Calculated properties

Calculations on Ti3Rh5 in Cmmm with r²SCAN yield a D(E<sub>F</sub>) of 0.50 per eV per atom.